We ran DFT-r2SCAN on Al4CuNi2 [R-3m] and found that its unit-cell volume (hexagonal axes, Z = 3) is 311.2 Å³. We ran DFT-r2SCAN on TiHf3RbN5 [R-3m] and found that its unit-cell volume (hexagonal axes, Z = 6) is 769.2 Å³. We ran BLYP on ZrPt8 [I4/mmm] and found that its volume of the conventional unit cell is 307.6 Å³, its number of formula units Z is 2 and its volume per atom is 17.09 Å³. We ran HISS on VCuAu2Te4 [P-42m] and found that its unit cell volume (Z = 1) is 236.5 Å³. When TiLiNO [P-6m2] is calculated with SCAN, the unit-cell volume is 40.12 Å³ and the number of atoms in the cell is 4. When Ti2VW3N6 [Imm2] is calculated with DFT-PBE, the volume of the unit cell (24 atoms) is 234.6 Å³ and the volume per atom is 9.775 Å³. We ran DFT (LDA) on AgMg [R-3m] and found that its unit-cell volume (hexagonal axes, 6 atoms) is 104.3 Å³. We ran DFT-PBEsol on zinc-blende GaAs [F-43m] and found that its cell volume (Z = 4) is 181.7 Å³. When Ga4SeS5 [Cm] is calculated with rVV10, the conventional cell volume (20 atoms) is 429.8 Å³ and the volume per atom is 21.49 Å³. When Bi3NiPt2Lu3 [Imm2] is calculated with PET-OMat-S+D3(BJ) (machine-learned potential), the unit cell volume is 411.9 Å³ and the number of atoms in the cell is 18. When hcp Tc is calculated with PBE+D3, the unit cell volume is 28.18 Å³, the number of atoms in the cell is 2 and the volume per atom is 14.09 Å³. We ran DFT-r2SCAN on Sr4BaO5 [C2/m] and found that its cell volume is 359.6 Å³ and its number of atoms in the cell is 20. When ErCa3LiO5 [C2] is calculated with DFT-r2SCAN, the volume of the unit cell (Z = 4) is 522.4 Å³. When Cu3N [Pm-3m] is calculated with DFT-r2SCAN, the unit cell volume is 54.60 Å³ and the number of atoms in the cell is 4. When La2MgSr [Fm-3m] is calculated with r²SCAN+SOC, the volume of the conventional unit cell is 592.7 Å³ and the number of atoms in the cell is 16. We ran DFT-r2SCAN on AgPt2 [P-3m1] and found that its conventional cell volume is 47.27 Å³ and its number of formula units Z is 1.